Computed values

According to r²SCAN, Tl2AlCr2Se6 [C2/m] has an energy above the hull (EAH) of 44 meV per atom, an energy of cohesion of 3.46 eV atom⁻¹, a DOS(E_F) of 0.28 per eV per atom, a bare Sommerfeld coefficient of 7.3 mJ/(mol K²), a calculated density of 6.24 g/cc and a ΔH_f (incl. SOC) of -0.723 eV atom⁻¹. According to r²SCAN, La3Fe7B2 [R-3m] has an energy above the hull (EAH) of 171 meV per atom, an energy of cohesion of 4.69 eV atom⁻¹, a DOS(E_F) of 0.59 per eV per atom, a bare Sommerfeld coefficient of 16.7 mJ/(mol K²) and a calculated density of 7.45 g/cc. At the r²SCAN level, HfTi4Rh [C2/m] shows an energy above the hull (EAH) of 35 meV per atom, an energy of cohesion of 5.40 eV atom⁻¹, a DOS(E_F) of 0.80 per eV per atom, a bare Sommerfeld coefficient of 11.28 mJ/(mol K²), a calculated density of 7.64 g/cc and a ΔH_f (incl. SOC) of -0.310 eV atom⁻¹. According to r²SCAN, CaPd4In6 [P-6m2] has an energy above the hull (EAH) of 49 meV per atom, an energy of cohesion of 3.56 eV atom⁻¹, a DOS(E_F) of 0.34 per eV per atom, a bare Sommerfeld coefficient of 8.8 mJ/(mol K²) and a calculated density of 8.37 g/cc.